Compound & Space group & Case & experiment & Functional & Remark & Result \\
\hline
magnesite (magnesium carbonate) & R$\bar{3}$c, no. 167 & - & refractive index = 1.65 (magnesite, orientation-averaged, visible, relative to air), size of the birefringence = 0.191 (magnesite, at 589 nm) & r²SCAN shifted to the HSE06 gap & - & zero-frequency electronic refractive index 1.64; electronic contribution to the dielectric constant 2.68; refractive index n (λ = 589 nm) 1.65; long-wavelength birefringence 0.189; birefringence value (Δn) at λ = 589 nm 0.198; Abbe number 73 \\
trigonal K2UBr6 & P-31m, #162 & - & - & r²SCAN+rVV10 shifted to the HSE06 gap & - & real part of the refractive index at 589 nm with the electric field perpendicular to c 1.71; refractive index along the c axis at 589 nm 1.69 \\
Y$_5$AgS$_4$ & C2/m, no. 12 & - & - & HSE06 & - & calculated band gap 0.0 eV \\
Al$_{10}$Si$_2$O$_{19}$ & Pm, no. 6 & - & - & r²SCAN & - & single-crystal elastic constant C46 1.2 GPa \\
VNi$_{14}$Cu & P4/mmm, no. 123 & - & - & r²SCAN with spin–orbit coupling & - & local orbital moment on V for spin quantisation along the c axis -0.012 Bohr magnetons; local orbital moment on Cu for spin quantisation along the c axis -0.002 Bohr magnetons; orbital magnetic moment of vanadium with spins along the a axis -0.010 Bohr magnetons; orbital magnetic moment of copper with spins along the a axis 0.003 Bohr magnetons \\
HgCd3Te4 & P-4m2 & Tm on Hg's site, in the growth that favours it most & - & r²SCAN+rVV10 with HSE06 band edges & - & E$_{form}$ at the VBM (q = +1) 0.34 eV; E$_{form}$ at the VBM (q = 0) 1.44 eV \\
Lu$_3$B$_5$O$_{12}$ & Pmna, no. 53 & magnesium dopant on a lutetium site (MgLu), Wyck. 8i, x/a = 0.14, y/b = 0.0, z/c = 0.31 & - & r²SCAN with HSE06 band edges & further charges may be stable & (-/0) CTL above the VBM 1.38 eV; (-/0) CTL below the CBM 5.79 eV \\
Cu$_2$(OH)$_3$Cl (tribasic copper chloride) & P2$_1$/m, no. 11 & 300 K & - & r²SCAN+rVV10 & - & κ$_L$,b 7.7 W/m·K \\
beta-tellurium trioxide & - & ε_[0001] = -1.5%, uniaxial & - & r²SCAN & - & lowest q = 0 optical phonon frequency ν$_{opt}$ (minus sign if imaginary) 232.1 cm-1; isotropic average of the lattice thermal conductivity tensor at room temperature 59.91 W/m·K; κ$_L$ perpendicular to c at room temperature 51.76 W/m·K; κ$_L$ along the c axis at room temperature 76.21 W/m·K; average κ$_L$ at room temperature (isotopically pure) 62.20 W/m·K \\
SrNb$_2$As$_2$ & I4/mmm, no. 139 & - & - & r²SCAN & metallic, and in good metals electrons carry most of the heat & B/G 2.40; longitudinal sound velocity 4.55 km s⁻¹; transverse acoustic velocity 2.35 km s⁻¹; average elastic wave velocity v$_m$ 2.64 km s⁻¹; T$_{Debye}$ 279 K; minimum lattice thermal conductivity 0.65 W/m·K \\
ZnCl2 & P21/c & - & density = 2.98 g/cm³ (γ, calculated from lattice parameters); ZnCl2 (phase not stated): cohesive energy = 188.6 kcal/mol & r²SCAN+rVV10 & - & hull distance 0.0 meV per atom; energy of cohesion 2.86 eV/atom; density 3.16 g/cm³ \\
Ca$_6$Bi$_3$As & P2$_1$/c, no. 14 & - & - & r²SCAN+rVV10 & - & modulus of rigidity 14.9 GPa; modulus of elasticity 39.0 GPa; Poisson's ratio ν 0.31; density 4.54 g/cm³; bulk modulus under hydrostatic loading 32.6 GPa; universal elastic anisotropy index 0.39 \\
Bi2O3 & P-421c & Pb on Bi's site & - & DD-RSH-CAM & - & (-/+) CTL above the VBM 1.53 eV; (-/+) CTL below the CBM 1.74 eV \\
MgPd$_4$Zn$_2$Ga & P4/mmm, no. 123 & - & - & HSE06 & - & lowest q = 0 optical phonon frequency ν$_{opt}$ (minus sign if imaginary) 92.91 cm-1 \\
Na$_2$NpSnS$_4$ & P2/m, no. 10 & - & - & r²SCAN & - & hull distance 37 meV per atom; energy of cohesion 4.09 eV/atom; density 4.65 g/cm³; heat of formation with spin-orbit effects included -1.385 eV/atom \\
Ba$_2$InGaN & P2$_1$/m, no. 11 & - & - & r²SCAN+rVV10 & - & bulk elastic modulus 37 GPa \\
PdGa4Al & I4/mcm & - & - & r²SCAN & - & optical dielectric constant (real part, 633 nm) -10; dielectric loss factor ε″ at 633 nm wavelength 45 \\
TiFeNiSn & F$\bar{4}$3m, no. 216 & - & - & r²SCAN with spin–orbit coupling & - & local orbital moment on Ni for spin quantisation along the c axis 0.012 Bohr magnetons; orbital magnetic moment of nickel with spins along the a axis 0.004 Bohr magnetons \\
C$_{21}$H$_{21}$ClSn & R3, no. 146 & - & - & HSE06 & - & calculated band gap 4.5 eV \\
Cs$_2$Ac$_2$NpSe$_6$ & C2/m, no. 12 & - & - & r²SCAN+rVV10 & - & hull distance 45 meV per atom; energy of cohesion 4.70 eV/atom; density 5.50 g/cm³; heat of formation with spin-orbit effects included -1.937 eV/atom \\
Pb$_2$ZrO$_2$Se$_2$ & I4/mmm, no. 139 & ε_[110] = +1%, uniaxial & - & HSE06 & - & calculated E$_g$ (direct) 2.183 eV; orientationally averaged effective hole mass (harmonic average) 0.260 m₀; E$_{strain}$ 1.365 meV per atom; uniaxial tensile stress (negative in compression) 2.130 GPa \\
Mo$_4$CrSi$_3$ & I4/mcm, no. 140 & biaxial ε$_∥$ = +0.5%, (100) plane & - & r²SCAN & - & atomic volume 14 Å³/atom \\
LiHg$_3$ & P6$_3$/mmc, no. 194 & - & - & r²SCAN & metallic, and in good metals electrons carry most of the heat & B/G 4.30; longitudinal sound velocity 1.86 km s⁻¹; transverse acoustic velocity 0.79 km s⁻¹; average elastic wave velocity v$_m$ 0.89 km s⁻¹; T$_{Debye}$ 95 K; minimum lattice thermal conductivity 0.25 W/m·K \\
monoclinic Y2CuB4O10 & P21/c, #14 & - & - & r²SCAN & without LO-TO splitting & maximum zone-center phonon frequency (no LO-TO splitting) 1118 cm-1 \\
MgAl2S4 on HfSeS & - & - & - & r²SCAN+rVV10 with HSE06 band edges & this method failed a lab check: barrier for holes & valence-band offset (bottom layer minus the top layer) -0.208 eV \\
Y$_5$Bi$_4$P & I4/m, no. 87 & - & - & r²SCAN+rVV10 & - & E$_f$ -1.2 eV/atom \\
YHfSb & P4/nmm, no. 129 & (001) slab, d$_{slab}$ = 8.1 Å & - & HSE06 & doubtful: it includes the strain energy of another functional's geometry & surface energy 0.9 J m⁻² \\
Nb$_2$Fe & P$\bar{3}$m1, no. 164 & (11$\bar{2}$0) slab & - & r²SCAN & - & electron work function 4.4 eV \\
MnFe$_{14}$Zn & Cmmm, no. 65 & - & - & r²SCAN & - & N_3d(E$_F$) of Mn in states/(eV·Mn atom) 0.87; N_3d(E$_F$) of Fe in states/(eV·Fe atom) 0.65; N_3d(E$_F$) of Zn in states/(eV·Zn atom) 0.024 \\
NiRuZnGe & F$\bar{4}$3m, no. 216 & - & - & r²SCAN & - & reflectivity for light of wavelength 450 nm 46 %; reflectivity for light of wavelength 550 nm 50 %; reflectivity for light of wavelength 633 nm 56 %; reflectivity for light of wavelength 650 nm 55 % \\
Ca$_2$Sn$_3$O$_8$ & P6$_3$mc, no. 186 & - & - & r²SCAN & - & largest component of the Pockels tensor 2.38 pm/V; (n³r)_max 12.5 pm/V; maximum electro-optic figure of merit n³r/ε (ε along the field) 1.58 pm/V \\
La$_6$Al$_2$NO & Fm$\bar{3}$m, no. 225 & - & - & GGA-PBEsol & - & E$_f$ -1.1 eV/atom \\